First-principles data

Calculations on V on Sc's site in ScTaO4 (Pnc2) (in the growth that favours it most) with r²SCAN with HSE06 band edges (remark: further charges may be stable) yield a ΔE_f(q = +2) with the Fermi energy at the VBM of -4.89 eV, a ΔE_f(q = +1) with the Fermi energy at the VBM of -2.66 eV, a ΔE_f(q = 0) with the Fermi energy at the VBM of 0.22 eV and a ΔE_f(q = -1) with the Fermi energy at the VBM of 4.43 eV.